First-principles data

We ran band alignment (HSE06, as a correction to r2SCAN+rVV10) on the (0001) surface of sodium hexachlorostannate(IV) (space group R3̄) (against: GaAs) and found that its HSE06 CBO vs. GaAs is -0.62 eV, its HSE06 valence band offset (hole barrier) from GaAs is 3.64 eV and its lower of the HSE06 electron and hole injection barriers from GaAs is -0.62 eV.